First-principles data

r²SCAN+rVV10 predicts that rock-salt TaC [Fm-3m] has a cell volume (Z = 4) of 88.82 Å³. hybrid DFT (HSE06) gives GeNbTa [Fmmm] a cell volume of 402.7 Å³ and a number of formula units Z of 8. DFT (r2SCAN) predicts that HfNb4 [C2/m] has a cell volume (10 atoms) of 187.7 Å³. SevenNet-l3i5 (machine-learned potential) predicts that AlAuTa2 [I4/mmm] has a cell volume of 137.3 Å³, a number of atoms in the cell of 8 and a volume per atom of 17.16 Å³. r²SCAN+U predicts that α-Cu3V2O8 [P-1] has a cell volume of 155.5 Å³ and a number of atoms in the cell of 13. DFT (PBEsol) predicts that CSnTi3 [Pm-3m] has a cell volume (5 atoms) of 73.89 Å³ and a volume per atom of 14.78 Å³. PET-OMat-S (machine-learned potential) predicts that AuNiRuV [Pmmm] has a cell volume (Z = 1) of 54.84 Å³ and a volume per atom of 13.71 Å³. DFT (r2SCAN) gives Zr3GaC [Pm-3m] a cell volume of 91.00 Å³ and a number of formula units Z of 1. DFT (PBEsol) gives Ti2NbTa2C5 [R3m] a cell volume (hexagonal axes, Z = 3) of 317.4 Å³. r²SCAN+rVV10 gives GeO5Sr3 [I4cm] a cell volume of 524.9 Å³ and a number of atoms in the cell of 36. DFT (r2SCAN) gives GeN7Sc7 [P4/mmm] a cell volume (15 atoms) of 181.3 Å³ and a volume per atom of 12.09 Å³. DFT (r2SCAN) predicts that AuSbTl [Pnma] has a cell volume (Z = 4) of 320.4 Å³ and a volume per atom of 26.70 Å³. PET-OMAD-S (machine-learned potential) gives MnP-type PdGe [Pnma] a cell volume (8 atoms) of 126.5 Å³ and a volume per atom of 15.81 Å³. DFT (r2SCAN) predicts that La5Sb8Y3 [R-3m] has a cell volume (hexagonal axes) of 1597 Å³, a number of formula units Z of 3 and a volume per atom of 33.27 Å³. HSE06+D3 gives C2H4FNS [P-1] (remark: doubtful: two programs disagree under rev-vdW-DF2) a cell volume (18 atoms) of 208.6 Å³ and a volume per atom of 11.59 Å³. DFT-LDA predicts that Ir7Pb [Fm-3m] has a cell volume (32 atoms) of 472.5 Å³. DFT (PBEsol) gives AsClMg2 [P4/mmm] a cell volume of 80.08 Å³ and a number of atoms in the cell of 4. DFT (r2SCAN) gives O8SrTe3 [P42/m] a cell volume (24 atoms) of 319.9 Å³. DFT (PBEsol) predicts that NiSc [Pm-3m] has a cell volume (Z = 1) of 30.44 Å³. PET-OMAD-S+D3(BJ) (machine-learned potential) gives gallium(II) sulfide [R-3m] a cell volume (hexagonal axes) of 243.0 Å³ and a number of atoms in the cell of 12. DFT (PBEsol) gives Ba2O6SnTi [P4/mmm] a cell volume (10 atoms) of 132.7 Å³. DFT (PBEsol) gives rock-salt silicon carbide a cell volume of 65.77 Å³ and a number of formula units Z of 4. DFT (PBEsol) gives CuMg2Zr3 [P4/mmm] a cell volume (6 atoms) of 119.2 Å³. r²SCAN+rVV10 predicts that Ba4BiS2 [Cmcm] has a cell volume (Z = 4) of 1089 Å³. DFT (r2SCAN) gives Fe6GeMn [Cmmm] a cell volume (64 atoms) of 766.7 Å³. BLYP predicts that AgY [Pm-3m] has a cell volume of 50.44 Å³ and a number of atoms in the cell of 2. DFT (PBEsol) predicts that Ba2CoGa [R3m] has a cell volume (hexagonal axes) of 397.7 Å³ and a number of atoms in the cell of 12. PET-OMat-S (machine-learned potential) predicts that CrO4Pd [I41md] has a cell volume of 250.5 Å³ and a number of atoms in the cell of 24. PET-OMat-S (machine-learned potential) gives SrFeSn3 [I4mm] a cell volume (10 atoms) of 256.7 Å³ and a volume per atom of 25.67 Å³. SCAN+rVV10 gives GePb5Te6 [C2/m] a cell volume (Z = 2) of 780.0 Å³ and a volume per atom of 32.50 Å³. DFT (r2SCAN) gives GdBCO (GdBCO) a cell volume (Z = 1) of 173.7 Å³. revPBE+D3 gives wurtzite mercury selenide a cell volume of 117.3 Å³ and a number of atoms in the cell of 4.